Calculated properties

| Crystal | Space group | System | Method | Result |
|---|---|---|---|---|
| Ba1 O12 W6 | R-3 | - | HSE | computed band gap 2.85 eV |
| Eu1 N7 Si4 Yb1 | P63mc | - | r²SCAN | interband ε2 (0.5 eV) 0.10; interband ε2 (0.75 eV) 0.06; interband ε2 (1 eV) 0.26; interband ε2 (1.25 eV) 0.01; interband ε2 (1.5 eV) 0.11; interband ε2 (2 eV) 0.11 |
| In1 Mg1 Zr2 | Fm-3m | - | r2SCAN-L | formation energy -0.12 eV per atom |
| L12 NiPt3 | Pm-3m | - | r²SCAN | shear modulus 95.4 GPa; Young's modulus 254 GPa; Poisson ratio 0.33; density 18.7 g/cm³; hydrostatic bulk modulus 254 GPa; universal anisotropy index 0.27 |
| AsSe2 | C2/m | (110) surface, ending in As over AsSe | r2SCAN+rVV10 | tensile surface stress averaged over directions 0.2 N/m |
| Cd1 Mg1 P3 Sb1 Si2 | P1 | - | r²SCAN | mean electronic relative permittivity 9.835; long-wavelength refractive index (mean over directions) 3.136 |
| Hg2 Mg2 Se3 Te1 | R3m | - | PET-OMat-S (machine-learned potential) | volume 30.3 Å³ per atom |
| Rh1 W1 (111) | Pmma | - | r²SCAN | surface energy 2.95 J/m² |